Simulation summary

* Co(C2H8N2)(C2O4) (P-1): r2SCAN+rVV10 Cv (T = 50 K) 32 J/(mol K), Cv (T = 100 K) 86 J/(mol K), Cv (T = 200 K) 150 J/(mol K), Cv (T = 298 K) 196 J/(mol K), Cv (T = 600 K) 300 J/(mol K), Cv (T = 1000 K) 370 J/(mol K)
* Sn(SO4)2·2H2O (P21/c): r2SCAN+rVV10 Cv (T = 50 K) 42 J/(mol K), Cv (T = 100 K) 97 J/(mol K), Cv (T = 200 K) 173 J/(mol K), Cv (T = 298 K) 230 J/(mol K), Cv (T = 600 K) 323 J/(mol K), Cv (T = 1000 K) 369 J/(mol K)
* defect chalcopyrite mercury thiogallate (HgGa2S4): DFT (r2SCAN) Cv (T = 50 K) 49.0 J/(mol K), Cv (T = 100 K) 92.4 J/(mol K), Cv (T = 200 K) 140.7 J/(mol K), Cv (T = 298 K) 157.5 J/(mol K), Cv (T = 600 K) 170.1 J/(mol K), Cv (T = 1000 K) 172.9 J/(mol K)
* silver ditungstate (Ag2W2O7) (P-1): DFT (r2SCAN) Cv (T = 50 K) 60 J/(mol K), Cv (T = 100 K) 114 J/(mol K), Cv (T = 200 K) 178 J/(mol K), Cv (T = 298 K) 212 J/(mol K), Cv (T = 600 K) 253 J/(mol K), Cv (T = 1000 K) 266 J/(mol K)
* ordered CdTe0.8Se0.2 (P3m1): r2SCAN+rVV10 Cv (T = 50 K) 25.8 J/(mol K), Cv (T = 100 K) 40.2 J/(mol K), Cv (T = 200 K) 47.0 J/(mol K), Cv (T = 298 K) 48.6 J/(mol K), Cv (T = 600 K) 49.6 J/(mol K), Cv (T = 1000 K) 49.8 J/(mol K)
* Hg2SrO2Cl2 (P21/c): DFT (r2SCAN) Cv (T = 50 K) 65.1 J/(mol K), Cv (T = 100 K) 107.8 J/(mol K), Cv (T = 200 K) 142.8 J/(mol K), Cv (T = 298 K) 156.8 J/(mol K), Cv (T = 600 K) 169.4 J/(mol K), Cv (T = 1000 K) 172.9 J/(mol K)
* barium copper sulfur fluoride (BaCuSF) (P4/nmm): DFT (r2SCAN) Cv (T = 50 K) 35.2 J/(mol K), Cv (T = 100 K) 65.2 J/(mol K), Cv (T = 200 K) 87.6 J/(mol K), Cv (T = 298 K) 94.0 J/(mol K), Cv (T = 600 K) 98.4 J/(mol K), Cv (T = 1000 K) 99.2 J/(mol K)
* CuLaS2 (P21/c): DFT (r2SCAN) Cv (T = 50 K) 30.4 J/(mol K), Cv (T = 100 K) 62.0 J/(mol K), Cv (T = 200 K) 86.8 J/(mol K), Cv (T = 298 K) 93.2 J/(mol K), Cv (T = 600 K) 98.0 J/(mol K), Cv (T = 1000 K) 99.2 J/(mol K)
* Ag2BaO2 (I41/amd): DFT (r2SCAN) Cv (T = 50 K) 51.5 J/(mol K), Cv (T = 100 K) 78.0 J/(mol K), Cv (T = 200 K) 101.5 J/(mol K), Cv (T = 298 K) 112.0 J/(mol K), Cv (T = 600 K) 121.0 J/(mol K), Cv (T = 1000 K) 123.5 J/(mol K)
* SrBr2·H2O (Pnma): DFT (r2SCAN) Cv (T = 50 K) 48.6 J/(mol K), Cv (T = 100 K) 79.2 J/(mol K), Cv (T = 200 K) 103.2 J/(mol K), Cv (T = 298 K) 112.8 J/(mol K), Cv (T = 600 K) 124.2 J/(mol K), Cv (T = 1000 K) 131.4 J/(mol K) [expt.: heat capacity = 28.9 cal/(mol K) for SrBr2(H2O)1 (276 to 370 K, mean over temperature range)]
* rhombohedral sodium hexafluoroarsenate (NaAsF6): DFT (r2SCAN) Cv (T = 50 K) 42.4 J/(mol K), Cv (T = 100 K) 76.8 J/(mol K), Cv (T = 200 K) 128.0 J/(mol K), Cv (T = 298 K) 156.0 J/(mol K), Cv (T = 600 K) 185.6 J/(mol K), Cv (T = 1000 K) 194.4 J/(mol K)
* full-Heusler MnFe2Si: DFT (r2SCAN) Cv (T = 50 K) 6.8 J/(mol K), Cv (T = 100 K) 35.6 J/(mol K), Cv (T = 200 K) 73.2 J/(mol K), Cv (T = 298 K) 86.4 J/(mol K), Cv (T = 600 K) 96.0 J/(mol K), Cv (T = 1000 K) 98.4 J/(mol K)
* C3H9AlCl3P (P21/m): r2SCAN+rVV10 Cv (T = 50 K) 66 J/(mol K), Cv (T = 100 K) 119 J/(mol K), Cv (T = 200 K) 172 J/(mol K), Cv (T = 298 K) 207 J/(mol K), Cv (T = 600 K) 282 J/(mol K), Cv (T = 1000 K) 335 J/(mol K)
* cobalt(II) fluorosulfate (CoS2O6F2) (P-3): r2SCAN+U+rVV10 Cv (T = 50 K) 40 J/(mol K), Cv (T = 100 K) 86 J/(mol K), Cv (T = 200 K) 143 J/(mol K), Cv (T = 298 K) 178 J/(mol K), Cv (T = 600 K) 234 J/(mol K), Cv (T = 1000 K) 257 J/(mol K)
* SnGaAgSe4 (I-4): r2SCAN+rVV10 Cv (T = 50 K) 72.1 J/(mol K), Cv (T = 100 K) 123.2 J/(mol K), Cv (T = 200 K) 157.5 J/(mol K), Cv (T = 298 K) 166.6 J/(mol K), Cv (T = 600 K) 172.2 J/(mol K), Cv (T = 1000 K) 173.6 J/(mol K)
* FeGa2P3O12 (C2): r2SCAN+U Cv (T = 50 K) 58 J/(mol K), Cv (T = 100 K) 126 J/(mol K), Cv (T = 200 K) 223 J/(mol K), Cv (T = 298 K) 288 J/(mol K), Cv (T = 600 K) 385 J/(mol K), Cv (T = 1000 K) 423 J/(mol K)
* calcium gallium germanium garnet (Ca3Ga2Ge3O12) (Ia-3d): DFT (r2SCAN) Cv (T = 50 K) 34 J/(mol K), Cv (T = 100 K) 134 J/(mol K), Cv (T = 200 K) 288 J/(mol K), Cv (T = 298 K) 370 J/(mol K), Cv (T = 600 K) 458 J/(mol K), Cv (T = 1000 K) 484 J/(mol K)
* Cu2SiSe3 (Cc): DFT (r2SCAN) Cv (T = 50 K) 48.6 J/(mol K), Cv (T = 100 K) 93.6 J/(mol K), Cv (T = 200 K) 127.8 J/(mol K), Cv (T = 298 K) 138.6 J/(mol K), Cv (T = 600 K) 146.4 J/(mol K), Cv (T = 1000 K) 148.8 J/(mol K)
* Ag2Sn3Te4 (C2/m): r2SCAN+rVV10 Cv (T = 50 K) 145.8 J/(mol K), Cv (T = 100 K) 198.0 J/(mol K), Cv (T = 200 K) 217.8 J/(mol K), Cv (T = 298 K) 221.4 J/(mol K), Cv (T = 600 K) 224.1 J/(mol K), Cv (T = 1000 K) 224.1 J/(mol K)
* ZnCuYAs2 (P3m1): DFT (r2SCAN) Cv (T = 50 K) 43.5 J/(mol K), Cv (T = 100 K) 87.0 J/(mol K), Cv (T = 200 K) 113.0 J/(mol K), Cv (T = 298 K) 119.0 J/(mol K), Cv (T = 600 K) 123.5 J/(mol K), Cv (T = 1000 K) 124.0 J/(mol K)
* ZnMgTeSe (R3m): r2SCAN+rVV10 Cv (T = 50 K) 34.8 J/(mol K), Cv (T = 100 K) 65.2 J/(mol K), Cv (T = 200 K) 87.6 J/(mol K), Cv (T = 298 K) 94.0 J/(mol K), Cv (T = 600 K) 98.4 J/(mol K), Cv (T = 1000 K) 99.2 J/(mol K)
* silver gallium telluride (AgGaTe2) (P-4m2): r2SCAN+rVV10 Cv (T = 50 K) 48.0 J/(mol K), Cv (T = 100 K) 77.2 J/(mol K), Cv (T = 200 K) 92.8 J/(mol K), Cv (T = 298 K) 96.4 J/(mol K), Cv (T = 600 K) 98.8 J/(mol K), Cv (T = 1000 K) 99.6 J/(mol K)
* CuCaN (P42/mmc): DFT (r2SCAN) Cv (T = 50 K) 12.6 J/(mol K), Cv (T = 100 K) 34.2 J/(mol K), Cv (T = 200 K) 55.2 J/(mol K), Cv (T = 298 K) 63.3 J/(mol K), Cv (T = 600 K) 71.1 J/(mol K), Cv (T = 1000 K) 73.5 J/(mol K)
* Al2Ba3Ge2 (Immm): DFT (r2SCAN) Cv (T = 50 K) 81.2 J/(mol K), Cv (T = 100 K) 130.2 J/(mol K), Cv (T = 200 K) 158.9 J/(mol K), Cv (T = 298 K) 167.3 J/(mol K), Cv (T = 600 K) 172.9 J/(mol K), Cv (T = 1000 K) 173.6 J/(mol K)